First-principles data

formula; symmetry; case; experiment; theory; result
Sn2Si7C; R3m, #160; (11-20) surface, 3.8 Å thick film; -; r2SCAN meta-GGA; surface energy 1.1 J/m²
C14 Laves phase MgZn2; -; -; -; r2SCAN meta-GGA; "interband ε2 (0.5 eV) 63; interband ε2 (0.75 eV) 68; interband ε2 (1 eV) 94; interband ε2 (1.25 eV) 70; interband ε2 (1.5 eV) 57; interband ε2 (2 eV) 38"
Al3GaAs2Sb2; C2, #5; -; -; HSE06 hybrid DFT; volume 26 Å³ per atom
zincblende GaN; F-43m, #216; 3 GPa; GaN (cubic, F-43m) at ambient pressure: band gap = 3.3 eV; DSH; theoretical band gap 3.5 eV
Y2ScCuAg2O6; C2; -; -; r2SCAN meta-GGA; "density 5.454 g/cm³; mean distance to the nearest neighbour 2.032 Å; lattice constant a 5.909 Å; lattice constant b 10.23 Å; lattice constant c 6.312 Å; β of the conventional cell 107.4 °"
Pb2Si3; C2/m, #12; -; -; r2SCAN+rVV10; volume 27 Å³ per atom
La6RuSb2; P-62m, #189; -; -; r2SCAN+rVV10; volume 31 Å³ per atom
Zn2SnO4(001) [spinel (100)]/InN(11-20) stack; -; -; -; r2SCAN+rVV10; "work of separation 1.84 J/m²; shortest distance across 1.93 Å; interface dipole 0.475 eV"
SnBi2Se; P21/m; -; -; r2SCAN+rVV10; "colour CIELAB (L*) 78; colour CIELAB (a*) 1; colour CIELAB (b*) 1; colour CIELAB (C*) 1"
LuMoGe; P-62m, #189; -; -; r2SCAN meta-GGA; energy of formation -0.4 eV per atom
Cu2Ru2O5; Pmmn, #59; -; -; r2SCAN meta-GGA; energy of formation -0.8 eV per atom
BaPd; Cmcm; -; -; r2SCAN meta-GGA; "rms displacement at 298 K (Ba, a) 0.124 Å; rms displacement at 298 K (Ba, b) 0.125 Å; rms displacement at 298 K (Ba, c) 0.127 Å; rms displacement at 298 K (Pd, a) 0.141 Å; rms displacement at 298 K (Pd, b) 0.153 Å; rms displacement at 298 K (Pd, c) 0.138 Å"
TlCuO; Cccm, #66; -; -; r2SCAN+U; theoretical band gap 0.9 eV
Ge3Te2Se6; Cccm, #66; -; -; r2SCAN+rVV10; "density 4.63 g/cm³; energy above competing phases 71 meV/atom; cohesive energy 3.21 eV/atom; states at Fermi level 0.07 per eV per atom"
SbAs3; R3m; -; -; r2SCAN+rVV10; "absorption of a small sphere in water (400 to 700 nm) 7.4 μm²/μm³; absorption of a small sphere in water (700 to 1350 nm) 3.1 μm²/μm³"
PrGdAg2O4; P-3m1, #164; -; -; r2SCAN meta-GGA; energy of formation -2.3 eV per atom